Computed values

## ZrTi2C3 [#71]
PET-OMAD-S (machine-learned potential) results
unit cell volume: 130.9 Å³
number of formula units Z: 2
volume per atom: 10.91 Å³